| crystal | symmetry | functional | volume per atom [A^3/atom] |
|---|---|---|---|
| InAl₃BAs₅ | R3m, No. 160 | PET-OMat-S (machine-learned potential) | 23 |